Computed values

CsRbAu (Cmcm) by r2SCAN, for the best-conducting or the mean polarisation (remark: above a zero of ε1 at 1.36 eV that is too damped to count) -> energy of the lowest plasmon for the best-conducting or the mean polarisation 4.46 eV
TaSi2 (I4/mmm) by r2SCAN, for the best-conducting or the mean polarisation (remark: above a zero of ε1 at 1.40 eV that is too damped to count) -> energy of the lowest plasmon for the best-conducting or the mean polarisation 20.82 eV